Calculated properties

Compound, Symmetry, Theory, Result
monoclinic BiTeO₄, C2, r²SCAN, modulus of rigidity (G) 37.4 GPa; Young modulus 97.4 GPa; ν 0.30; ρ_calc 7.92 g/cm3; modulus of hydrostatic compression 79.7 GPa; elastic anisotropy (universal index) 0.66
monoclinic C₁₀H₁₁BrO₂, P2₁, r²SCAN+rVV10, electron effective mass in a direction tilted 3 degrees from the c axis 3.1 m₀; effective mass of conduction electrons along a direction inclined 3° to the reciprocal lattice vector a* 5.7 m₀; effective mass of electrons along the crystallographic b axis 12 m₀